When Li10N3Br (P-6m2) is calculated with r²SCAN, the largest electronic linear electro-optic coefficient r^el is 0.15 pm/V.